formula, space group, system, method, remark, result, experiment
C, Fd-3m, +1.5% biaxial strain in the (110) plane, r2SCAN, -, lowest optical phonon at the zone centre (negative if imaginary) 1267 cm⁻¹; mean electronic relative permittivity 5.835; long-wavelength refractive index (mean over directions) 2.416, "unstrained C (diamond, Fd-3m): electronic permittivity 5.85 (square of refractive index), refractive index 2.41 (at 600 nm)"
CaSr2BaSe4, "P2/m, monoclinic", -2% uniaxial strain parallel to [100], HSE06, -, lowest optical phonon at the zone centre (negative if imaginary) 63.40 cm⁻¹, -
CoHf2N, "Cmcm, orthorhombic", -0.8% uniaxial strain parallel to [010], PBEsol, -, lowest optical phonon at the zone centre (negative if imaginary) 54.36 cm⁻¹, -
SrOBr, "C2/m, monoclinic", at 3 GPa, rVV10, -, lowest optical phonon at the zone centre (negative if imaginary) 80.13 cm⁻¹, -
ScCuMnGe2, I-4m2, on the lattice of YCuMnGe2, HSE06, doubtful, lowest optical phonon at the zone centre (negative if imaginary) 71.44 cm⁻¹, -
Al2Pd3, "I4/mmm, tetragonal", -, r2SCAN, -, lowest optical phonon at the zone centre (negative if imaginary) 99.08 cm⁻¹, -
D022 Pd3Nb, "I4/mmm, tetragonal", -, r2SCAN, -, lowest optical phonon at the zone centre (negative if imaginary) 147.9 cm⁻¹, -
Be5MgS4Te2, P3m1, -, PBEsol, -, lowest optical phonon at the zone centre (negative if imaginary) 46.79 cm⁻¹, -